Calculated properties

When W2CrSe4Te2 in P3m1 is calculated with LDA+U (remark: not the ground state; doubtful), the average volume per atom is 21.3 Å³ per atom.